r2SCAN predicts that Nb<sub>13</sub>W<sub>3</sub> (space group Amm2, orthorhombic) has a ⟨q<sub>Bader</sub>⟩(Nb) of 0.18 e and a ⟨q<sub>Bader</sub>⟩(W) of -0.77 e.
r2SCAN+rVV10 gives LiBa<sub>2</sub>GaS<sub>4</sub> (space group P2<sub>1</sub>/m, monoclinic) a ⟨q<sub>Bader</sub>⟩(Li) of 0.88 e, a ⟨q<sub>Bader</sub>⟩(Ba) of 1.50 e, a ⟨q<sub>Bader</sub>⟩(Ga) of 1.30 e and a ⟨q<sub>Bader</sub>⟩(S) of -1.30 e.
r2SCAN gives Ti<sub>2</sub>TaRh<sub>3</sub> (space group P4/mmm, tetragonal) a Fermi-level DOS projected onto Ti 3d orbitals (per eV per Ti atom) of 1.51, a Fermi-level DOS projected onto Ta 5d orbitals (per eV per Ta atom) of 0.94 and a Fermi-level DOS projected onto Rh 4d orbitals (per eV per Rh atom) of 0.53.
r2SCAN predicts that BaCe(AsO4)2 (space group P-3) has a main component V<sub>zz</sub> of the EFG tensor at Ba of -3.17 ×10²¹ V/m², a Ba quadrupolar asymmetry parameter η<sub>Q</sub> of 0.00, a magnitude of e²qQ/h at the Ba site of 18.1 MHz, a position of the highest-frequency peak in the barium NQR spectrum of 9.06 MHz, a main component V<sub>zz</sub> of the EFG tensor at Ce of -18.6 ×10²¹ V/m² and a Ce quadrupolar asymmetry parameter η<sub>Q</sub> of 0.00.